Calculated properties

HSE gives Cd3ZnO4 in P-43m a high-frequency dielectric constant ε_∞ of 4.63, an optical refractive index of 2.15, a n_max − n_min of 0.000, a sub-bandgap reflectance of 0.134 and a high-frequency polarizability α_∞ of 15.7 Å³ per formula unit.